[HSE06] LaCuSi in P4/nmm: calculated band gap Eg = 0.00 eV
[r2SCAN] MgCuAu6 in P4/mmm: unscreened free-electron (Drude) plasma energy = 7.48 eV, lowest principal unscreened plasma frequency = 7.20 eV, plasmonic quality factor −ε1/ε2 at 633 nm = 2.9, total solar absorptance of an opaque surface = 22 %, visible light transmission (VLT) through a 10 nm film = 53 %, hyperbolic window width = 0.00 eV
[r2SCAN+D3(BJ)] SbO2At in Cmcm, +1% (001) biaxial strain: lowest zone-center optical phonon frequency (negative if imaginary) = -34.09 cm^-1
[r2SCAN] Ba7Ru4O15Br2 in R-3m: spin polarization P of the electric current = 100 %
[r2SCAN] Li2PtO2 in Immm: bulk modulus K = 103 GPa
[r2SCAN+rVV10 with HSE06 band edges] AgGa2AsSe2 in I-4m2, interstitial H (remark: further charges may be stable): transition level (-/+) above Ev = 0.88 eV, transition level (-/+) below Ec = 0.03 eV
[r2SCAN] SrCo4Si2 in P4/nmm: density = 5.68 g cm⁻³, signed distance to the hull of all other phases (positive above) = 7 meV atom⁻¹, cohesive energy of the solid = 4.61 eV atom⁻¹, D(EF) = 0.37 per eV per atom
[r2SCAN and r2SCAN+rVV10] CsTbSiS4 in P212121: largest linear electro-optic coefficient = 0.69 pm/V, max. electro-optic FOM (n³r) = 6.01 pm/V, largest n³r divided by the dielectric constant along the field = 0.64 pm/V
[r2SCAN] YNi4In in F-43m: lowest zone-center optical phonon frequency (negative if imaginary) = 119.2 cm^-1
[PET-OMAD-S (machine-learned potential)] CsKS in P42/mmc: modulus of rigidity (Hill average) = 2.47 GPa, Young's modulus (Voigt–Reuss–Hill average) = 7.07 GPa, C11 = 23.58 GPa, C12 = 16.02 GPa, C13 = 11.30 GPa, C33 = 28.11 GPa
[r2SCAN] Y2Pd12As7 in P-3: yttrium 4d density of states at the Fermi energy per eV per yttrium atom = 0.62, palladium 4d density of states at the Fermi energy per eV per palladium atom = 0.38, arsenic 4s density of states at the Fermi energy per eV per arsenic atom = 0.051, arsenic 4p density of states at the Fermi energy per eV per arsenic atom = 0.49
[r2SCAN] NaBS2O8 in P2/c: average volume per atom = 12.7 Å³ per atom